| Formula | Space group | System | Functional | Remark | Result |
|---|---|---|---|---|---|
| NiP2O7 | P21 | - | r2SCAN+U | - | bulk modulus 88 GPa |
| Re-terminated ReB2(0001) (rhenium diboride type)/Ir(001) interface | - | - | r2SCAN+rVV10 | - | work of separation 6.09 J/m²; work of adhesion (at most twice the metal's surface energy) 6.09 J/m²; contact angle 44 degrees; spacing 2.10 Å |
| Pt2InSe3 | P-3m1 | - | r2SCAN+rVV10 | without scattering by electrons; metallic, and in good metals electrons carry most of the heat; the lattice part leaves out scattering by electrons, so may be too high | lattice thermal conductivity along a at 300 K by the Boltzmann equation in r2SCAN 3.43 W/(m K); lattice thermal conductivity along b at 300 K by the Boltzmann equation in r2SCAN 3.43 W/(m K); lattice thermal conductivity along c at 300 K by the Boltzmann equation in r2SCAN 1.47 W/(m K); mean lattice thermal conductivity with one isotope of each element at 300 K by the Boltzmann equation in r2SCAN 2.82 W/(m K); lattice thermal conductivity in its best direction at 300 K by the Boltzmann equation in r2SCAN 3.43 W/(m K) |
| Sr3NF3 | Pm-3m | - | optPBE-vdW | - | bulk modulus 60 GPa |
| EuLuPd2 | P4/mmm | - | r2SCAN | - | nearest neighbours (Lu–Pd) 2.90 Å; nearest neighbours (Eu–Pd) 3.20 Å |
| MnRu3Si6 | P-4c2 | double counting: fixed, bands: pbesol, kelvin: 600 | PBEsol+DMFT at 600 K with a fixed double counting | - | magnetic ions' share of the states at the poorer edge of the gap by DMFT, taken as 0 if there is no gap or a wide band sets it 0.00 % |
| BaPd(010)/cubic C(110) interface | - | - | r2SCAN+rVV10 | - | shortest distance across 2.72 Å |
| C16H17IN2O3 | P-1 | - | r2SCAN+rVV10 | - | electrons per atom (filled shells, N 2p) 3.6; band centre from the valence band top (filled shells, N 2p) -4.89 eV; electrons per atom (filled shells, I 5p) 4.9; band centre from the valence band top (filled shells, I 5p) -1.53 eV |